First-principles data

monoclinic K23In(CN2)12 [#8] by r2SCAN meta-GGA → self-trapping energy EST of a hole 1.16 eV, ε_STH − ε_VBM 2.69 eV
monoclinic RbLiO2 [#12] by r2SCAN meta-GGA → self-trapping energy EST of a hole 1.09 eV, ε_STH − ε_VBM 2.43 eV